Computed values

Ta3B8 (Fmmm) by isotropic Eliashberg theory in r2SCAN → superconducting temperature by isotropic Eliashberg theory 0.0 K
Zn13Ag3 (Amm2) by r²SCAN → colour CIELAB (L*) 95, colour CIELAB (a*) -1, colour CIELAB (b*) 3, colour CIELAB (C*) 3
Fe6AlTe3 (Cmcm) by r²SCAN → largest atomic moment 3.00 μB, magnetisation 1.03 T, size of the spin polarisation at Fermi level 57 %, lead of parallel spins over the best other order 5 meV per magnetic atom
GaZr6Sb2 (P-62m) by r²SCAN → reflectance (450 nm) 43 %, reflectance (550 nm) 48 %, reflectance (633 nm) 60 %, reflectance (650 nm) 59 %